First-principles data

| compound | symmetry | system | theory | result |
|---|---|---|---|---|
| Zn2STe | P3m1 | +3% biaxial strain in the (0001) plane | PBE | strain energy E_s 13.05 meV/atom; ⟨σ_∥⟩ (tension positive) 2.914 GPa |
| K2NiF4-type Ba2ZrO4 | - | -1.5% uniaxial strain parallel to [110] | rigid-ion Morse (force field) | strain energy E_s 2.108 meV/atom; uniaxial stress σ (positive in tension) -2.649 GPa |
| ZnSiN2 | No. 166 | +2% biaxial (11-20) strain at constant perpendicular cell length | PBEsol | strain energy E_s 11.52 meV/atom; ⟨σ_∥⟩ (tension positive) 11.42 GPa |
| Hf2Pd | No. 139 | (001)-plane biaxial strain: +1% | SevenNet-0 (machine-learned potential) | strain energy E_s 1.527 meV/atom; ⟨σ_∥⟩ (tension positive) 1.266 GPa |
| Zn2SeTe | P-4m2 | -2.4% biaxial strain in the (001) plane | PBE | strain energy E_s 6.824 meV/atom; ⟨σ_∥⟩ (tension positive) -1.757 GPa |
| anatase TiO2 | - | (001)-plane biaxial strain: +3% | GFN1-xTB (tight binding) | strain energy E_s 11.53 meV/atom; ⟨σ_∥⟩ (tension positive) 5.933 GPa |
| Ge3Si | P3m1 | -4.5% biaxial strain in the (0001) plane, other dimensions held | PBE+D3(BJ) | strain energy E_s 59.68 meV/atom; ⟨σ_∥⟩ (tension positive) -10.61 GPa |
| Cu | Fm-3m | -2.25% biaxial strain in the (001) plane, other dimensions held | GFN1-xTB (tight binding) | strain energy E_s 7.029 meV/atom; ⟨σ_∥⟩ (tension positive) -3.875 GPa |
| wurtzite ZnTe | No. 186 | -3.6% biaxial (0001) strain at constant perpendicular cell length | PBEsol | strain energy E_s 30.75 meV/atom; ⟨σ_∥⟩ (tension positive) -5.146 GPa |
| chalcostibite-type CuSbSe2 | - | (010)-plane biaxial strain: +2.4% | PBE | strain energy E_s 5.608 meV/atom; ⟨σ_∥⟩ (tension positive) 1.487 GPa |
| CsCl-type MgLa | - | +2% axial strain along [001] at fixed cross-section | PET-OMat-S (machine-learned potential) | strain energy E_s 1.455 meV/atom; uniaxial stress σ (positive in tension) 0.748 GPa |
| AlBP2 | P-4m2 | +2% uniaxial strain along [100] | PBE+D3 | strain energy E_s 3.734 meV/atom; uniaxial stress σ (positive in tension) 3.770 GPa |
| NiAs-type ScTe | - | +2.4% axial strain along [0001] at fixed cross-section | MACE-MPA-0 (machine-learned potential) | strain energy E_s 4.027 meV/atom; uniaxial stress σ (positive in tension) 1.938 GPa |
| Ti2AlN MAX phase | - | (0001)-plane biaxial strain: -1.2% | PET-OMAD-S (machine-learned potential) | strain energy E_s 3.486 meV/atom; ⟨σ_∥⟩ (tension positive) -3.682 GPa |
| GaSb-I | - | +2% biaxial (110) strain at constant perpendicular cell length | PET-MAD-S 1.6 (machine-learned potential) | strain energy E_s 8.279 meV/atom; ⟨σ_∥⟩ (tension positive) 2.175 GPa |
| rock-salt SrS | - | (111)-plane biaxial strain: +4.5% | LDA | strain energy E_s 29.89 meV/atom; ⟨σ_∥⟩ (tension positive) 3.939 GPa |
| B1 NaBr | - | +2% axial strain along [001] at fixed cross-section | MACE-MPA-0 (machine-learned potential) | strain energy E_s 1.172 meV/atom; uniaxial stress σ (positive in tension) 0.647 GPa |
| ordered Mg0.5Hg0.5S | No. 115 | (001)-plane biaxial strain: -1% | SevenNet-l3i5 (machine-learned potential) | strain energy E_s 0.693 meV/atom; ⟨σ_∥⟩ (tension positive) -0.447 GPa |
| antifluorite Rb2Se | - | (001)-plane biaxial strain: -0.75% | PBEsol | strain energy E_s 0.684 meV/atom; ⟨σ_∥⟩ (tension positive) -0.224 GPa |
| alpha-GeTe | No. 160 | (0001)-plane biaxial strain: +2% | PET-OMAD-S (machine-learned potential) | strain energy E_s 4.644 meV/atom; ⟨σ_∥⟩ (tension positive) 1.396 GPa |
| 3R-AgInO2 | - | (0001)-plane biaxial strain: +1% | PET-MAD-S 1.6+D3(BJ) (machine-learned potential) | strain energy E_s 1.785 meV/atom; ⟨σ_∥⟩ (tension positive) 1.930 GPa |
| zinc-blende Si0.5Ge0.5 | - | +1% biaxial (001) strain at constant perpendicular cell length | PET-OMat-S (machine-learned potential) | strain energy E_s 2.183 meV/atom; ⟨σ_∥⟩ (tension positive) 1.600 GPa |
| InOF | Fddd | +1.5% biaxial strain in the (010) plane | PBE | strain energy E_s 2.281 meV/atom; ⟨σ_∥⟩ (tension positive) 2.714 GPa |
| CdCl2-type CdBr2 | R-3m | +3% uniaxial strain along [11-20] | LDA | strain energy E_s 3.033 meV/atom; uniaxial stress σ (positive in tension) 1.223 GPa |